1. Ba2TiO4 in Ama2: r2SCAN theoretical density 4.96 g/cc, energy above the lowest-energy combination of other phases 37 meV atom⁻¹, atomisation energy per atom 6.12 eV per atom; vs measured: Ba2TiO4 (P21/c): density = 5.3 g/cm³ (pycnometric)